{"compound": "IGTO glass (In:Ga:Sn = 60:35:5)", "method": "r2SCAN+rVV10", "remark": "a learned potential made the glass", "harmonic heat capacity (500 K) [J/(g K)]": 0.460, "harmonic heat capacity (600 K) [J/(g K)]": 0.474}
{"compound": "amorphous Si74N17H9 at 2.413 g/cm³", "method": "r2SCAN+rVV10", "remark": "a learned potential made the glass", "harmonic heat capacity (500 K) [J/(g K)]": 0.909, "harmonic heat capacity (600 K) [J/(g K)]": 0.947}